Calculated properties

| formula | symmetry | system | method | remark | result |
|---|---|---|---|---|---|
| NaMnPuBr6 | P-31c | - | r2SCAN+U+rVV10 | - | net magnetic moment μ 0.00 μB/atom |
| LaZn | Cmcm | - | r2SCAN | - | worst-axis resistivity scaling figure of merit ρ0 × λ 29.8 ×10⁻¹⁶ Ω m²; spin polarization P of the electric current -12 % |
| HfZr3N | Pmn21 | - | r2SCAN | - | 11 component of the elastic stiffness tensor in Voigt notation 247 GPa; 12 component of the elastic stiffness tensor in Voigt notation 77.2 GPa; 13 component of the elastic stiffness tensor in Voigt notation 84.7 GPa; 22 component of the elastic stiffness tensor in Voigt notation 220 GPa; 23 component of the elastic stiffness tensor in Voigt notation 58.8 GPa; 33 component of the elastic stiffness tensor in Voigt notation 229 GPa |
| Ge7Si25 | P1 | (001) facet, Ge2Si2-terminated, with 4 Si beneath, from the bulk band edges | r2SCAN | - | surface electron affinity χ 4.14 eV |
| Sr3Zn2In4 | C2/m | (001) facet, In-terminated, with Zn beneath | r2SCAN | - | work function Φ 2.91 eV |
| Ca2MgPt4Si3 | P-4m2 | - | r2SCAN | metallic, and in good metals electrons carry most of the heat | bulk-to-shear modulus ratio 5.29; speed of sound (longitudinal) 4.16 km s⁻¹; transverse sound velocity 1.62 km s⁻¹; average elastic wave velocity vm 1.83 km s⁻¹; characteristic Debye temperature Θ 208 K; κ_min 0.60 W/m-K |
| FrVBr3 | P63/mmc | - | r2SCAN+U+rVV10 | - | mean atomic volume 31.8 Å3/atom |
| Sn4O(PO4)2 | P21/c | - | r2SCAN + SOC | - | spin-orbit-induced spin splitting in the valence band 0.00 meV; linear spin-splitting coefficient for holes 0.00 eV Å; spin splitting of the conduction band 0.00 meV; CB spin-splitting coefficient α 0.00 eV Å |